Task: estimate the DFT (PBEsol) result for Cr3Si-type V3Pt.
Answer: unit cell volume (8 atoms) 107.4 Å³ and volume per atom 13.43 Å³

Q: What does DFT (r2SCAN) give for La3Co2Ga2N3 (I4/mmm)?
A: The unit cell volume is 335.2 Å³ and the number of formula units Z is 2.

Task: estimate the GFN1-xTB (tight binding) result for 4H diamond (carbon) (P63/mmc).
Answer: unit cell volume 44.58 Å³, number of atoms in the cell 8 and volume per atom 5.573 Å³

Q: What does r²SCAN+rVV10 give for KTi6Nb3Pb3Sn2 (C2/m)?
A: The unit cell volume is 1300 Å³ and the number of atoms in the cell is 60.